Calculated properties

formula; space group; case; functional; formation energy with Fermi level at valence band top (charge +1) [eV]; formation energy with Fermi level at valence band top (charge 0) [eV]; formation energy with Fermi level at valence band top (charge -1) [eV]
cubic In₄As₃P; P-43m; H interstitial defect (Hᵢ), at the allowed chemical potentials that minimize its formation energy; r2SCAN+rVV10 with HSE06 band edges; 0.98; 1.63; 3.00